{"compound": "rock-salt CaSe", "space_group": "Fm-3m", "method": "DFT-PBEsol", "cell volume [Å³]": 202.0, "number of formula units Z": 4}